Computed values

With r2SCAN+rVV10, we obtain for tetragonal Tl₄VSe₄ (thallium vanadium selenide) in I-42m, #121 a states at the Fermi level of 0.25 per eV per atom.
With r2SCAN, we obtain for monoclinic CuVTe₂ (copper vanadium telluride) in P2₁/m, #11 a states at the Fermi level of 0.14 per eV per atom.
With r2SCAN, we obtain for tetragonal intermetallic CoPd₂ in I4/mmm, #139 a states at the Fermi level of 0.68 per eV per atom.
Calculations on tetragonal intermetallic Ca₃ScSn₁₂ in P4/mmm, #123 with r2SCAN yield a states at the Fermi level of 0.32 per eV per atom.
Calculations on monoclinic intermetallic Pd₄Pt₃Ga in C2/m, #12 with r2SCAN yield a states at the Fermi level of 1.14 per eV per atom.
Calculations on monoclinic intermetallic Y₄CuGa in C2/c, #15 with r2SCAN yield a states at the Fermi level of 0.76 per eV per atom.
Calculations on TiW in Fd-3m with r2SCAN yield a states at the Fermi level of 1.38 per eV per atom.
Calculations on hexagonal intermetallic YAu₄Bi in P6/mmm, #191 with r2SCAN yield a states at the Fermi level of 0.39 per eV per atom.